Computed values

orthorhombic MgCo₅Zn₇ (#44) by DFT (r2SCAN) → relative change in magnetic moment per unit volumetric strain, (dM/M)/(dV/V) 0.61, bulk modulus B 116 GPa
tetragonal Ta₄CrSi₃ (#140) by DFT (r2SCAN) → relative change in magnetic moment per unit volumetric strain, (dM/M)/(dV/V) 2.19, bulk modulus B 205 GPa